Task: estimate the r²SCAN result for Sn8GePb7 (P-4) (-2.4% biaxial strain in the (110) plane, other dimensions held).
Answer: mean nearest-neighbor separation 2.804 Å, shortest Pb nearest-neighbour distance 2.733 Å and longest Pb–neighbour distance in the first coordination sphere 2.936 Å

Q: What does r²SCAN give for PdCuGa6 (C2/m)?
A: The electron occupation of the 4d subshell per palladium atom is 9.2, the barycentre of the filled part of the Pd 4d band referenced to the Fermi energy is -4.10 eV, the electron occupation of the 3d subshell per copper atom is 9.7, the barycentre of the filled part of the Cu 3d band referenced to the Fermi energy is -3.73 eV, the electron occupation of the 4s subshell per gallium atom is 1.1 and the barycentre of the filled part of the Ga 4s band referenced to the Fermi energy is -6.35 eV.

Q: What does r²SCAN give for Ta5W4Mn (P4/mmm)?
A: The DOS at E_F with SOC is 0.56 per eV per atom and the spin-orbit-corrected cohesive energy E_coh is 7.20 eV atom⁻¹.

Q: What does r²SCAN give for the (10-10) face of Sr3Mg2In (P-3m1) (outermost layer Sr2MgIn, subsurface Sr2Mg2)?
A: The mean in-plane tensile surface stress is 0.3 N/m.

Task: estimate the r²SCAN result for Y6GaS5 (C2/m).
Answer: resistivity–mean free path product along the worst axis 19.6 ×10⁻¹⁶ Ω m²

Q: What does r²SCAN give for SrB4S7 (Pmn21)?
A: The electron Fröhlich coupling constant is 1.86, the binding energy of the electron polaron is 47 meV and the average ħω_LO is 25 meV.

Q: What does r²SCAN give for Mg2VO3(PO4) (Cm)?
A: The k²_max (thickness-shear mode) is 20.8 %, the maximum effective transverse piezoelectric coefficient e_31,f is 1.73 C/m² and the maximum piezoelectric energy-harvesting figure of merit (FOM) is 19.1 GPa.

Q: What does HSE give for a H interstitial in Sr3P14 (P2_1/c)?
A: The transition level ε(+/−) measured from the VBM is 1.71 eV and the transition level ε(+/−) measured down from the CBM is 0.83 eV.

Task: estimate the r2SCAN+U result for the (210) face of Mn3SiO4F2 (Pnma) (outermost layer Mn, subsurface F (out of OF), O (out of OF) and MnSiO2).
Answer: Mn magnetic moment (topmost sites, within atomic spheres) 3.93 Bohr magnetons

Task: estimate the r²SCAN result for Sc4V7C9 (Cm).
Answer: compression modulus 194 GPa

Q: What does r2SCAN+rVV10 give for C37H28O4 (I-4)?
A: The electron density-of-states effective mass is 7.8 m_e, the N_c at 300 K is 5.5e+20 cm^-3, the E_CB2 − E_CB1 is 0.01 eV, the hole effective mass is 8.7 m_e, the hole density-of-states effective mass is 8.2 m_e and the hole effective density of states (Nv) at 300 K is 5.9e+20 cm^-3.

Q: What does GGA-PBEsol give for the (11-20) surface of RaCd2P2 (P-3m1) (8.8 Å film)?
A: The CBM depth below vacuum is 3.20 eV.

Task: estimate the r2SCAN+rVV10 result for YSnTe (P4/nmm).
Answer: imaginary part of the interband dielectric function at 3 eV 12 and imaginary part of the interband dielectric function at 5 eV 13

Q: What does r²SCAN give for Sc2OsRh (Fm-3m)?
A: The mean atomic volume is 16.4 Å³ per atom.

Task: estimate the G₀W₀@HSE06 result for β-GeS2 (on the r2SCAN+rVV10 structure).
Answer: theoretical energy band gap 4.35 eV
Experiment gives GeS2 (phase not stated) a band gap of 3.4 eV.

Q: What does HSE06+BSE give for Mg2SiS4 (P-3m1)?
A: The R(589 nm) is 16.52 % and the refractive index at a wavelength of 589 nm is 2.370.

Q: What does r²SCAN give for a-Ti56Ni32Fe12 (remark: a learned potential made the glass)?
A: The dens. is 6.18 g/cc.

Task: estimate the HISS result for Ga6PAs4Sb (P3m1).
Answer: mean atomic volume 22.9 Å³ per atom

Task: estimate the r²SCAN result for LaAlSn (P3m1).
Answer: compression modulus 59 GPa

Q: What does r²SCAN give for TiTaB2 (Amm2)?
A: The imaginary part of the interband dielectric function at 0.5 eV is 14, the imaginary part of the interband dielectric function at 0.75 eV is 14, the imaginary part of the interband dielectric function at 1 eV is 16, the imaginary part of the interband dielectric function at 1.25 eV is 17, the imaginary part of the interband dielectric function at 1.5 eV is 17 and the imaginary part of the interband dielectric function at 2 eV is 19.

Task: estimate the r2SCAN with spin–orbit coupling result for mobile holes (h⁺) in LiMo2O5(AsO4) (Pmmn).
Answer: S (900 K, doping 1e+18 cm⁻³) 813 uV/K, S (900 K, doping 1e+19 cm⁻³) 614 uV/K, S (900 K, doping 1e+20 cm⁻³) 416 uV/K and S (900 K, doping 1e+21 cm⁻³) 220 uV/K

Task: estimate the r²SCAN result for Sr2Rh4ZnSb3 (P-4m2).
Answer: first-neighbor distance r(Rh–Sb) 2.59 Å, first-neighbor distance r(Rh–Zn) 2.59 Å and first-neighbor distance r(Sr–Rh) 3.40 Å

Q: What does r2SCAN+U give for Ba2Ta3WO12 (R-3m)?
A: The theoretical energy band gap is 1.81 eV.

Task: estimate the r²SCAN result for a neutral Bi vacancy in half-Heusler ScPdBi (F-43m) (Bi-rich) (remark: ends as Pd on Bi's site beside a vacancy of Pd).
Answer: energy of formation with atoms fixed at their unrelaxed positions 4.19 eV and change in total magnetic moment 1.1 Bohr magnetons